Computed values

band alignment in G0W0 (on r2SCAN's bands) run on RaBe(AsO4)F(010) slab (Cc) finished: surface ionisation energy by G0W0 at the most stable face = 9.45 eV, surface electron affinity by G0W0 at the most stable face = 1.65 eV